Simulation summary

CsNd2CuS4 [Cmcm, orthorhombic], carriers: holes by HSE06 with spin-orbit coupling where it matters, averaged at 300 K, over all directions (remark: without spin-orbit coupling) → mean hole mass in HSE06 2.05 mₑ